First-principles data

HfPdZnIn (space group F-43m, #216) by DFT-r2SCAN -> interband ε2 (0.5 eV) 0.06, interband ε2 (0.75 eV) 3.8, interband ε2 (1 eV) 18, interband ε2 (1.25 eV) 21, interband ε2 (1.5 eV) 37, interband ε2 (2 eV) 15
Al2Si2O7 (space group C2/c, #15) by DFT-r2SCAN -> gap slope with pressure 58.7 meV/GPa, computed gap slope with log volume -8.11 eV, computed least direct gap slope with log volume -8.11 eV, hydrostatic bulk modulus 138 GPa
bismuthyl nitrate (space group Pcca, #54) by r2SCAN shifted to the HSE06 gap with spin–orbit coupling -> refractive index at long wavelengths 2.16, electronic permittivity 4.67, refractive index at 589 nm 2.25, birefringence at long wavelengths 0.103, birefringence at 589 nm 0.115, Abbe number 18
yttrium platinum antimonide (space group F-43m, #216), temperature: 300, bands: hse06, carriers: holes, doping: 19 by phonons at Γ and the response to a field (r2SCAN) -> static permittivity, as AMSET was given it 19.3, polar phonon's effective energy 19 meV